Computed values

| Compound | Symmetry | Case | Functional | Result |
|---|---|---|---|---|
| Ge2NiPd3Si2 | Pm | biaxially strained by +2% in the (001) plane | DFT-PBEsol | calculated band gap 0.00 eV |
| Cl4HgLa2O2 | P-4m2 | - | DFT-r2SCAN | density 5.23 g/cm³; formation energy ΔEcp relative to the most competing phases 52 meV atom⁻¹; cohesive energy Ec 4.69 eV atom⁻¹ |